Within r²SCAN, In4BPSb4 (R3m) is found to have a unit-cell volume (hexagonal axes) of 918.8 Å³, a number of formula units Z of 3 and a volume per atom of 30.63 Å³.
Sr2PdCuN (P4/mmm) was studied in PET-MAD-S 1.6 (machine-learned potential), where its cell volume V (Z = 1) equals 103.6 Å³.
Within r2SCAN+rVV10, LaIrO3 (Pnma) is found to have a unit cell volume (20 atoms) of 252.4 Å³.
Within PBE, TaNb2P3 (P-3m1) is found to have a cell volume of 97.68 Å³, a number of atoms in the cell of 6 and a volume per atom of 16.28 Å³.
Within r²SCAN, K2Ag(CN)2 (P-1) is found to have a cell volume V of 400.0 Å³ and a number of atoms in the cell of 14.
ScGaBr6 (Fm-3m) was studied in r²SCAN, where its unit-cell volume (32 atoms) equals 1110 Å³.
Within PBEsol, MgScB4 (Pmmm) is found to have a unit cell volume (Z = 1) of 57.86 Å³.
Within r²SCAN, Ba11SrLu23AgO48 (Pm) is found to have a cell volume V of 1252 Å³ and a number of atoms in the cell of 84.